{"compound": "Fe6GaAl", "space_group": "P4/mmm", "method": "r2SCAN", "real relative permittivity (n² − k²) at 633 nm": -15, "imaginary permittivity ε″ at 633 nm": 28}
{"compound": "BiScO3", "space_group": "#161", "method": "r2SCAN", "remark": "signs depend on the cell's orientation", "r33^el [pm/V]": 1.08, "r13^el [pm/V]": 0.81, "r51^el [pm/V]": 0.86, "r22^el [pm/V]": -0.02}
{"compound": "Sc4BBr2Cl3", "space_group": "C2/m", "method": "r2SCAN", "minimum scandium–boron bond distance d_min [Å]": 2.29, "minimum scandium–chlorine bond distance d_min [Å]": 2.56, "minimum scandium–bromine bond distance d_min [Å]": 2.74}
{"compound": "Co2SiO4", "space_group": "Pnma", "method": "optB88-vdW", "computed direct gap Eg^dir [eV]": 0.18}
{"compound": "FrRbNaSb", "space_group": "#164", "method": "r2SCAN+rVV10 shifted to the HSE06 gap", "computed absorption onset relative to the band gap [eV]": 0.23, "photon energy at which the direct absorption coefficient reaches 10 μm⁻¹ [eV]": 1.85, "coefficient of direct absorption for 589 nm light [per μm]": 25, "η_max of an ideal 0.5 μm thick solar cell (direct transitions only) [%]": 21.6}
{"compound": "C10H6B2F4N4", "space_group": "C2/m", "method": "HISS", "remark": "doubtful", "harmonic mean of the directional hole effective masses [m₀]": 2.241}
{"compound": "BaAl2(P2O7)2", "space_group": "#2", "system": "holes", "method": "r2SCAN + spin-orbit coupling", "thermopower S with 1e+18 carriers/cm³ at room temperature [μV/K]": 725, "thermopower S with 1e+19 carriers/cm³ at room temperature [μV/K]": 527, "thermopower S with 1e+20 carriers/cm³ at room temperature [μV/K]": 329, "thermopower S with 1e+21 carriers/cm³ at room temperature [μV/K]": 138}
{"compound": "Ni8P2S", "space_group": "#12", "method": "r2SCAN", "spectral width of the hyperbolic regime [eV]": 0.00, "⟨ε2^inter⟩ (800–2500 nm)": 42}
{"compound": "AgF2H", "space_group": "#166", "system": "+2% biaxial strain in the (0001) plane", "method": "PBEsol", "lattice constant a [Å]": 3.766, "c-axis length [Å]": 13.66, "theoretical density [g/cc]": 4.360, "mean nearest-neighbour distance [Å]": 1.472, "min. Ag–1NN distance [Å]": 2.451, "maximum first-shell bond length around silver [Å]": 2.451}
{"compound": "Cu3PdCl8", "space_group": "#12", "method": "r2SCAN+rVV10", "E_form [eV atom⁻¹]": -0.77}
{"compound": "MgYZn2Hg", "space_group": "I-4m2", "method": "PBEsol", "lowest zone-center optical phonon frequency (negative if imaginary) [1/cm]": 82.59}
{"compound": "Ba2Ru7O18", "space_group": "#2", "method": "r2SCAN", "stiffness matrix element C11 [GPa]": 240, "stiffness matrix element C12 [GPa]": 88.1, "stiffness matrix element C13 [GPa]": 86.6, "stiffness matrix element C22 [GPa]": 261, "stiffness matrix element C23 [GPa]": 95.4, "stiffness matrix element C33 [GPa]": 188}
{"compound": "WMoVCrC2", "space_group": "#99", "system": "on the lattice of NbMoVCrC2", "method": "HSE06", "DOS near EF (about ±0.2 eV) [states/eV per atom]": 0.388}
{"compound": "CdHgZnTe3", "space_group": "Pmm2", "method": "Stillinger-Weber (force field)", "K0 [GPa]": 46}
{"compound": "SrCa2SSe2", "space_group": "#71", "system": "-3.6% biaxial strain in the (001) plane, other dimensions held", "method": "LDA", "remark": "without LO-TO splitting", "highest optical phonon frequency at Γ [1/cm]": 290}
{"compound": "rhombohedral AgScO2(11-20) on top of tetragonal HfO2(101)", "method": "r2SCAN+rVV10", "work of separation [J/m^2]": 1.29, "shortest distance across the interface [Å]": 1.99, "interfacial dipole [eV]": -0.935}
{"compound": "Ag4OF2", "space_group": "#12", "method": "r2SCAN", "magnetic moment per atom [Bohr magnetons per atom]": 0.00}
{"compound": "TiIr3", "space_group": "Pm-3m", "system": "on the lattice of TiNi3", "method": "BEEF-vdW", "lowest zone-center optical phonon frequency (negative if imaginary) [1/cm]": 193.1}
{"compound": "Fe4Ga", "space_group": "I4/m", "system": "(101) surface, ending in half a plane of Fe over Fe and Ga", "method": "r2SCAN", "work function φ [eV]": 3.89}
{"compound": "BaIrO5", "space_group": "#2", "method": "r2SCAN", "me* (DOS) [m₀]": 3.2, "conduction-band effective DOS at room temperature [cm⁻³]": 1.4e+20, "gap to the next-higher conduction band in the same spin channel [eV]": 0.03, "hole eff. mass [m₀]": 1.6, "valence-band density-of-states effective mass [m₀]": 4.1, "effective valence band density of states (300 K) [cm⁻³]": 2.1e+20}
{"compound": "Fe2PtAu", "space_group": "#123", "method": "r2SCAN", "mean Fe Bader volume [Å3]": 10.7, "mean Pt Bader volume [Å3]": 17.9, "mean Au Bader volume [Å3]": 18.5}
{"compound": "CsI3", "space_group": "Pnma", "method": "r2SCAN+rVV10", "average net Bader charge per Cs atom [e]": 0.82, "average net Bader charge per I atom [e]": -0.27}
{"compound": "FeAs4", "space_group": "C2/c", "method": "r2SCAN", "r2SCAN band gap without spin-orbit coupling [eV]": 0.50}
{"compound": "In3VO6", "space_group": "R-3", "method": "r2SCAN+U", "magnetization [T]": 0.19}